DFT results

Calculations on Sr4Fe3O10 (I4/mmm) with r2SCAN+U (remark: the magnetic order is undecided) yield a total spin moment of 12.00 μB per formula unit.

Calculations on monoclinic Br₂La₂Si (P2₁/m) with r2SCAN+rVV10 yield a total spin moment of 0.00 μB per formula unit.